Formula	Symmetry	Functional	Remark	Result
Al$_{2}$SnTe	I$\bar{4}$2d	r2SCAN+rVV10	-	net magnetisation per formula unit 0.00 μB
L12 Ni$_{3}$Fe	-	HSE06 hybrid DFT	-	net moment per formula unit 6.08 μB
Al$_{2}$BiAs	P$\bar{4}$m2	r2SCAN+rVV10	-	net magnetic moment 0.00 μB per formula unit
C15 Laves phase TaV$_{2}$	-	r2SCAN+rVV10	-	net moment 0.00 μB/formula unit
Mn$_{3}$Fe$_{3}$GaAs	P$\bar{4}$m2	DFT (PBEsol)	another spin order may be lower	magnetic moment 11.97 μB per formula unit
RbLuBeF$_{6}$	P2$_{1}$/m	r2SCAN meta-GGA	-	total spin moment 0.00 μB/formula unit
AgHgSbSeS$_{2}$	Cmc2$_{1}$	r2SCAN+rVV10	-	total magnetic moment 0.00 μB per formula unit
Heusler Co$_{2}$MnGa	Fm$\bar{3}$m	rev-vdW-DF2	-	net moment 4.07 μB/formula unit
CaLa$_{6}$Zn$_{2}$	C2/m	r2SCAN meta-GGA	-	net magnetic moment 0.5 μB per formula unit
Lu$_{2}$Mn$_{2}$O$_{7}$	Fd$\bar{3}$m	HSE03	-	magnetic moment 6.00 μB per formula unit
Sr$_{2}$FeAlO$_{6}$	Fm$\bar{3}$m	r2SCANh	-	magnetic moment 0.00 μB/formula unit
Mn$_{3}$PO$_{7}$	R3m	r2SCAN meta-GGA	another spin order may be lower	net magnetic moment 12.00 μB/formula unit
Ta4ReNiC4	P4/nmm	r2SCAN meta-GGA	-	magnetic moment 0.00 μB per formula unit
Cs3EuF7	Cm	r2SCAN meta-GGA	-	total magnetic moment per formula unit 5.00 μB
LiSc$_{2}$TaN$_{4}$	P2$_{1}$/m	r2SCAN meta-GGA	-	net magnetisation per formula unit 0.00 μB
VMnC	Pna2$_{1}$	r2SCAN meta-GGA	-	net moment 1.67 μB/formula unit
Na$_{3}$NbI$_{2}$F$_{6}$	P$\bar{3}$	r2SCAN+rVV10	-	net magnetic moment 0.00 μB per formula unit
Ba$_{3}$Gd$_{2}$O$_{7}$	I4/mmm	r2SCAN meta-GGA	the magnetic order is undecided	magnetic moment 12.0 μB/formula unit
SnRuIrO$_{6}$	P4$_{2}$nm	r2SCAN meta-GGA	-	total magnetic moment 1.00 μB/formula unit
MnNi7	P-6m2	r2SCAN meta-GGA	another spin order may be lower	net magnetisation per formula unit 8.77 μB
Ag2CoSn	F-43m	DFT (PBEsol)	another spin order may be lower	magnetic moment per formula unit 0.88 μB
MoWO4	P4/mmm	r2SCAN meta-GGA	doubtful; another spin order may be lower	total spin moment per formula unit 4.00 μB
D023 MgAg$_{3}$	-	r2SCAN meta-GGA	-	total spin moment 0.00 μB per formula unit
MgNb2O6	Pbcn	HSE06 hybrid DFT	-	total spin moment 0.00 μB/formula unit
La$_{2}$CuAl$_{7}$	P4mm	r2SCAN meta-GGA	-	magnetic moment 0.00 μB per formula unit
Mn$_{2}$GaC	C2/m	HSE06 hybrid DFT	another spin order may be lower	net magnetic moment 6.27 μB per formula unit
Cs$_{2}$TiTe$_{3}$	C2/m	r2SCAN+rVV10	-	net magnetisation per formula unit 0.00 μB
Nb$_{5}$Ge$_{3}$B	P6$_{3}$/mcm	r2SCAN meta-GGA	-	total spin moment 0.00 μB per formula unit
SiSe$_{3}$	Pc	r2SCAN+rVV10	-	total magnetic moment 0.00 μB/formula unit
MgGe(BO$_{3}$)$_{2}$	R$\bar{3}$	r2SCAN+U	-	net magnetic moment 0.00 μB/formula unit
TiY$_{2}$Ge$_{2}$	P4/mbm	DFT (PBE)	other calculations of this phase find no net moment	net magnetisation per formula unit 1.71 μB
Fe$_{7}$Al$_{6}$	P$\bar{1}$	r2SCAN meta-GGA	-	magnetic moment per formula unit 0.00 μB